Calculated properties

Q: What does PBEsol give for ordered CuCl₀.₂₅I₀.₇₅ in #8?
A: The volume of the unit cell is 389.1 Å³, the number of atoms in the cell is 16 and the volume per atom is 24.32 Å³.

Task: estimate the r²SCAN result for CaGa₄Mn in #51.
Answer: unit-cell volume 218.0 Å³ and number of formula units Z 2

Task: estimate the PBE result for CaH₆Li₂Sr in #123.
Answer: unit cell volume 103.3 Å³ and number of formula units Z 1

Task: estimate the r²SCAN+D3(BJ) result for Ga4SSe3Te2 in R3m.
Answer: volume of the conventional unit cell (hexagonal axes) 687.4 Å³, number of formula units Z 3 and volume per atom 22.91 Å³

Task: estimate the PBEsol result for C15 Co₂Zr in #227.
Answer: volume of the unit cell 314.8 Å³ and number of atoms in the cell 24

Task: estimate the HSEsol result for GePb in #44.
Answer: cell volume V 487.3 Å³ and number of formula units Z 8

Task: estimate the PBEsol result for Mg3ZnSn2O8 in R-3m.
Answer: cell volume (hexagonal axes) 476.4 Å³, number of formula units Z 3 and volume per atom 11.34 Å³

Task: estimate the r²SCAN+rVV10 result for In13P11S3 in P3.
Answer: unit cell volume 697.4 Å³ and number of formula units Z 1

Q: What does MACE-MPA-0 (machine-learned potential) give for Cu₆Ni₂Ta in #12?
A: The conventional cell volume (Z = 2) is 223.5 Å³.

Q: What does rVV10 give for MgBeSn2As4 in I-4?
A: The cell volume (16 atoms) is 415.3 Å³.

Task: estimate the r²SCAN result for As₂In₅P₃ in #160.
Answer: unit cell volume (hexagonal axes) 804.4 Å³, number of formula units Z 3 and volume per atom 26.81 Å³

Q: What does r²SCAN give for NaSbSe₂ in #227?
A: The unit cell volume is 1640 Å³ and the number of formula units Z is 16.

Q: What does r²SCAN give for Ga₂SSe₂ in #9?
A: The conventional cell volume is 481.0 Å³ and the number of formula units Z is 4.

Q: What does r²SCAN give for Ru₃W in #139?
A: The unit-cell volume (Z = 2) is 112.9 Å³ and the volume per atom is 14.11 Å³.

Q: What does rVV10 give for BrClLuS₂Sc in #25?
A: The cell volume V (6 atoms) is 153.9 Å³.

Task: estimate the MACE-MPA-0 (machine-learned potential) result for As₂Cu₂La in #69.
Answer: unit-cell volume (20 atoms) 377.4 Å³